BEEF-vdW gives MoCu5 (Cmmm, No. 65) a mean density of states in a window of roughly ±0.2 eV centred on E_F of 0.570 states/eV per atom.